Q: What does HSE06 with spin-orbit coupling give for bismuth selenide (Bi₁₀Se₃) in R-3m?
A: The narrowing of HSE06's band gap by spin-orbit coupling is 0.00 eV.